Computed values

| Compound | Symmetry | Case | Theory | Result | expt. |
|---|---|---|---|---|---|
| Mg2BaF6 | P4/mmm | 300 K | r²SCAN | a-axis lattice thermal conductivity 4.6 W/(m K); lattice thermal conductivity along the b axis 4.6 W/(m K); lattice thermal conductivity κ_l in the c direction 2.4 W/(m K) | - |
| TaFeBa4O8 | Cmmm | 300 K | r²SCAN+U | a-axis lattice thermal conductivity 5.0 W/(m K); lattice thermal conductivity along the b axis 3.6 W/(m K); lattice thermal conductivity κ_l in the c direction 4.8 W/(m K) | - |
| TiDy2O5 | Pnma | 300 K | r²SCAN | lattice component of thermal conductivity (κ_l) 7.5 W/(m K); isotopically pure κ_ph 7.5 W/(m K); lattice thermal conductivity at a crystallite size of 100 nm 4.2 W/(m K); lattice thermal diffusivity (D_lat) 3.1 mm²/s; C_V 2.40 MJ/(m³ K); C_v-weighted anharmonic phonon linewidth as % of frequency 2.1 | - |
| Cr3Al2CuS8 | R3m | 600 K | r²SCAN | lattice component of thermal conductivity (κ_l) 5.4 W/(m K); isotopically pure κ_ph 5.5 W/(m K); lattice thermal conductivity at a crystallite size of 100 nm 2.9 W/(m K); lattice thermal diffusivity (D_lat) 2.4 mm²/s; C_V 2.28 MJ/(m³ K); C_v-weighted anharmonic phonon linewidth as % of frequency 2.0 | - |
| monoclinic FeAsO4 | P21/c | at 600 K | r²SCAN+U | lattice component of thermal conductivity (κ_l) 2.3 W/(m K); isotopically pure κ_ph 2.3 W/(m K); lattice thermal conductivity at a crystallite size of 100 nm 2.0 W/(m K); lattice thermal diffusivity (D_lat) 0.77 mm²/s; C_V 2.98 MJ/(m³ K); C_v-weighted anharmonic phonon linewidth as % of frequency 5.4 | - |
| Na2MnCr2Se6 | C2/m | at 600 K | r²SCAN | lattice component of thermal conductivity (κ_l) 1.7 W/(m K); isotopically pure κ_ph 1.7 W/(m K); lattice thermal conductivity at a crystallite size of 100 nm 1.5 W/(m K); lattice thermal diffusivity (D_lat) 0.90 mm²/s; C_V 1.84 MJ/(m³ K); C_v-weighted anharmonic phonon linewidth as % of frequency 4.4 | - |
| huntite-type ErAl3B4O12 | - | 300 K | r²SCAN | lattice component of thermal conductivity (κ_l) 9.6 W/(m K); isotopically pure κ_ph 9.7 W/(m K); lattice thermal conductivity at a crystallite size of 100 nm 7.3 W/(m K); lattice thermal diffusivity (D_lat) 3.5 mm²/s; C_V 2.71 MJ/(m³ K); C_v-weighted anharmonic phonon linewidth as % of frequency 1.1 | - |
| Al2FeO4 | I41/amd | 300 K | r²SCAN+U | a-axis lattice thermal conductivity 16 W/(m K); lattice thermal conductivity along the b axis 16 W/(m K); lattice thermal conductivity κ_l in the c direction 14 W/(m K) | - |
| β-ZrNI | - | 300 K | r²SCAN+rVV10 | lattice component of thermal conductivity (κ_l) 11 W/(m K); isotopically pure κ_ph 11 W/(m K); lattice thermal conductivity at a crystallite size of 100 nm 6.4 W/(m K); lattice thermal diffusivity (D_lat) 6.7 mm²/s; C_V 1.65 MJ/(m³ K); C_v-weighted anharmonic phonon linewidth as % of frequency 1.3 | - |
| wurtzite ZnS | P63mc | at 300 K | r²SCAN | lattice component of thermal conductivity (κ_l) 37 W/(m K); isotopically pure κ_ph 41 W/(m K); lattice thermal conductivity at a crystallite size of 100 nm 11 W/(m K); lattice thermal diffusivity (D_lat) 19 mm²/s; C_V 1.91 MJ/(m³ K); C_v-weighted anharmonic phonon linewidth as % of frequency 1.8 | ZnS (phase not stated): thermal conductivity = 27 W/(m K) (polycrystal, CVD, multispectral grade) |
| BaMnP2O8 | C2/m | 300 K | r²SCAN+U | lattice component of thermal conductivity (κ_l) 3.3 W/(m K); isotopically pure κ_ph 3.3 W/(m K); lattice thermal conductivity at a crystallite size of 100 nm 2.7 W/(m K); lattice thermal diffusivity (D_lat) 1.6 mm²/s; C_V 2.08 MJ/(m³ K); C_v-weighted anharmonic phonon linewidth as % of frequency 2.3 | - |
| GaScO3 | R-3 | 300 K | r²SCAN | a-axis lattice thermal conductivity 11 W/(m K); lattice thermal conductivity along the b axis 11 W/(m K); lattice thermal conductivity κ_l in the c direction 11 W/(m K) | - |